Calculated properties

compound & space group & functional & result \\
\hline
Ti2PtAu & P4/mmm & DFT (r2SCAN) & interband ε2 at 3 eV 14; interband ε2 at 5 eV 11 \\
Ca2Ni4SnAs3 & P-4m2, no. 115 & DFT (r2SCAN) & interband ε2 at 0.5 eV 59; interband ε2 at 0.75 eV 33; interband ε2 at 1 eV 23; interband ε2 at 1.25 eV 21; interband ε2 at 1.5 eV 13; interband ε2 at 2 eV 9.2 \\
SrIr2Zn3 & P6/mmm, no. 191 & DFT (r2SCAN) & interband ε2 at 0.5 eV 30; interband ε2 at 0.75 eV 22; interband ε2 at 1 eV 30; interband ε2 at 1.25 eV 26; interband ε2 at 1.5 eV 24; interband ε2 at 2 eV 15 \\
Pd2Pt2Cu3 & C2/m, no. 12 & DFT (r2SCAN) & interband ε2 at 3 eV 11; interband ε2 at 5 eV 4.9 \\
HfRhPdCu & Pmmm & DFT (r2SCAN) & interband ε2 at 3 eV 27; interband ε2 at 5 eV 9.1 \\
VMo6 & R-3m, no. 166 & DFT (r2SCAN) & interband ε2 at 3 eV 24; interband ε2 at 5 eV 17 \\
Tb2CdGe2 & P4/mbm, no. 127 & DFT (r2SCAN) & interband ε2 at 0.5 eV 23; interband ε2 at 0.75 eV 20; interband ε2 at 1 eV 18; interband ε2 at 1.25 eV 19; interband ε2 at 1.5 eV 19; interband ε2 at 2 eV 19 \\
CuAsTeO6 & P-31c & r²SCAN+U & interband ε2 at 3 eV 2.0; interband ε2 at 5 eV 1.7 \\
Mg8Pt2Cu & Immm & DFT (r2SCAN) & interband ε2 at 3 eV 9.3; interband ε2 at 5 eV 2.7 \\
V6AuSb & Pm-3, no. 200 & DFT (r2SCAN) & interband ε2 at 3 eV 19; interband ε2 at 5 eV 8.1 \\
YMg4Pd & Pmma & DFT (r2SCAN) & interband ε2 at 3 eV 7.0; interband ε2 at 5 eV 4.0 \\
Y2Ni12P7 & P-3, no. 147 & DFT (r2SCAN) & interband ε2 at 0.5 eV 64; interband ε2 at 0.75 eV 42; interband ε2 at 1 eV 37; interband ε2 at 1.25 eV 30; interband ε2 at 1.5 eV 21; interband ε2 at 2 eV 15 \\